- YBe3 (space group No. 166): r²SCAN unit cell volume (hexagonal axes, 36 atoms) 484.9 Å³
- InGaPSb (space group No. 25): MACE-MPA-0 (machine-learned potential) unit cell volume 112.0 Å³, number of atoms in the cell 4, volume per atom 28.00 Å³
- Li2AgBiBr6 (space group No. 146): r²SCAN unit cell volume (hexagonal axes) 827.1 Å³, number of formula units Z 3
- HfVGa (space group No. 139): r²SCAN+rVV10 unit cell volume 200.8 Å³, number of formula units Z 4
- Li2CoCl4 (space group No. 65): MACE-MPA-0 (machine-learned potential) unit cell volume (14 atoms) 276.4 Å³, volume per atom 19.74 Å³
- Sc3Ir2Ag (space group Cmmm): r²SCAN+rVV10 unit cell volume 208.0 Å³, number of atoms in the cell 12
- Li3Zn2Al7Sb4Te8 (space group P1): r²SCAN+rVV10 unit cell volume (24 atoms) 699.6 Å³, volume per atom 29.15 Å³
- Hf3CN2 (space group No. 12): r²SCAN unit cell volume 141.7 Å³, number of formula units Z 2
- NaTlFe2O4 (space group C2): r²SCAN (remark: doubtful: it relaxed to a cell whose proportions differ from the given one's by over 8%) unit cell volume (16 atoms) 286.0 Å³, volume per atom 17.88 Å³
- cubic Ag2O (space group No. 224): PET-MAD-S 1.6+D3(BJ) (machine-learned potential) unit cell volume 106.3 Å³, number of formula units Z 2, volume per atom 17.72 Å³
- Y2Rh4In3 (space group No. 164): GGA-PBEsol unit cell volume (Z = 1) 163.7 Å³, volume per atom 18.19 Å³
- ZnAl2SnN4 (space group Pm): GGA-PBEsol unit cell volume 95.25 Å³, number of formula units Z 1
- TaNbAs2P2 (space group No. 6): SevenNet-l3i5 (machine-learned potential) unit cell volume (12 atoms) 203.6 Å³
- In(SeO4)(OH) (space group No. 2): r²SCAN unit cell volume 213.8 Å³, number of formula units Z 2
- CsRh4Ge2As (space group No. 129): GGA-PBEsol unit cell volume 326.1 Å³, number of formula units Z 2
- Sc2Cr3S12 (space group No. 150): r²SCAN unit cell volume (Z = 2) 711.3 Å³
- ZnSn2O5 (space group No. 63): r²SCAN unit cell volume (32 atoms) 417.9 Å³
- In5SnBi2SbTe (space group No. 1): HSE unit cell volume 369.9 Å³, number of atoms in the cell 10, volume per atom 36.99 Å³
- MgTe2O5 (space group No. 60): PBE0 unit cell volume (32 atoms) 468.2 Å³, volume per atom 14.63 Å³
- Cu2NiCo (space group No. 123): EAM (force field) unit cell volume (4 atoms) 45.52 Å³, volume per atom 11.38 Å³
- CdHg2ZnS4 (space group Cm): DFT-LDA unit cell volume 371.6 Å³, number of formula units Z 2
- NiZnAs (space group No. 129): GGA-PBEsol unit cell volume (Z = 2) 84.62 Å³
- LaYIn2S6 (space group No. 31): GGA-PBEsol unit cell volume 442.3 Å³, number of atoms in the cell 20
- SnO2 (space group No. 182): HSE unit cell volume (12 atoms) 297.2 Å³